## SrRh$_{2}$Si$_{2}$ in I4/mmm
DFT (r2SCAN) results
magnetic moment per formula unit: 0.00 μB

## Nb$_{3}$Te$_{4}$Se$_{2}$ in C2/m
r²SCAN+rVV10 results
magnetic moment: 0.00 μB/formula unit

## ErPaO4 in P4/mmm
DFT (r2SCAN) results
remark: 4f moments left out
total spin moment per formula unit: 0.00 μB

## W$_{2}$MnRu in Fm$\bar{3}$m
WC results
remark: another spin order may be lower
magnetic moment: 1.50 μB per formula unit

## Sr$_{2}$MgCdSn$_{4}$O$_{12}$ in R3
hybrid DFT (HSE06) results
magnetic moment per formula unit: 0.00 μB

## Cs$_{2}$YPaS$_{4}$ in P2/m
r²SCAN+rVV10 results
magnetic moment: 0.00 μB per formula unit

## Ag$_{4}$AsPSe$_{6}$ in Cm
DFT (r2SCAN) results
net magnetic moment: 0.00 μB per formula unit

## CrHfAs$_{2}$ in P$\bar{3}$m1
optPBE-vdW results
net moment per formula unit: 0.00 μB